First-principles data

Task: estimate the DFT (r2SCAN) result for SnP2O6 (tin(II) metaphosphate) (space group Cc).
Answer: vib. entropy (50 K) 26.1 J/(mol K), vib. entropy (100 K) 62.1 J/(mol K), vib. entropy (200 K) 126.0 J/(mol K), vib. entropy (298 K) 178.2 J/(mol K), vib. entropy (600 K) 297.0 J/(mol K) and vib. entropy (1000 K) 400.5 J/(mol K)

Task: estimate the r2SCAN+U result for SnCr2MnO6 (space group R3).
Answer: vib. entropy (50 K) 6 J/(mol K), vib. entropy (100 K) 30 J/(mol K), vib. entropy (200 K) 99 J/(mol K), vib. entropy (298 K) 164 J/(mol K), vib. entropy (600 K) 312 J/(mol K) and vib. entropy (1000 K) 434 J/(mol K)

Task: estimate the DFT (r2SCAN) result for Pt5Ca (space group P6/mmm).
Answer: vib. entropy (50 K) 39.6 J/(mol K), vib. entropy (100 K) 103.2 J/(mol K), vib. entropy (200 K) 192.6 J/(mol K), vib. entropy (298 K) 249.0 J/(mol K), vib. entropy (600 K) 352.2 J/(mol K) and vib. entropy (1000 K) 427.8 J/(mol K)

Task: estimate the r2SCAN+U result for ordered inverse spinel MnMg2O4.
Answer: vib. entropy (50 K) 2.1 J/(mol K), vib. entropy (100 K) 12.6 J/(mol K), vib. entropy (200 K) 51.8 J/(mol K), vib. entropy (298 K) 94.5 J/(mol K), vib. entropy (600 K) 194.6 J/(mol K) and vib. entropy (1000 K) 278.6 J/(mol K)

Task: estimate the r2SCAN+U result for VS3O9 (space group Cc).
Answer: vib. entropy (50 K) 30 J/(mol K), vib. entropy (100 K) 82 J/(mol K), vib. entropy (200 K) 177 J/(mol K), vib. entropy (298 K) 255 J/(mol K), vib. entropy (600 K) 428 J/(mol K) and vib. entropy (1000 K) 577 J/(mol K)

Q: What does DFT (r2SCAN) give for SrP2O6 (strontium metaphosphate) (space group P21/c)?
A: The vib. entropy (50 K) is 15.3 J/(mol K), the vib. entropy (100 K) is 47.7 J/(mol K), the vib. entropy (200 K) is 110.7 J/(mol K), the vib. entropy (298 K) is 162.0 J/(mol K), the vib. entropy (600 K) is 280.8 J/(mol K) and the vib. entropy (1000 K) is 384.3 J/(mol K).

Task: estimate the DFT (r2SCAN) result for orthorhombic lanthanum gallate (LaGaO3).
Answer: vib. entropy (50 K) 7.0 J/(mol K), vib. entropy (100 K) 27.0 J/(mol K), vib. entropy (200 K) 71.0 J/(mol K), vib. entropy (298 K) 108.0 J/(mol K), vib. entropy (600 K) 185.0 J/(mol K) and vib. entropy (1000 K) 246.5 J/(mol K)

Task: estimate the r2SCAN+U result for PtFeSbO6 (space group P-31c).
Answer: vib. entropy (50 K) 7.2 J/(mol K), vib. entropy (100 K) 30.6 J/(mol K), vib. entropy (200 K) 91.8 J/(mol K), vib. entropy (298 K) 148.5 J/(mol K), vib. entropy (600 K) 279.9 J/(mol K) and vib. entropy (1000 K) 387.9 J/(mol K)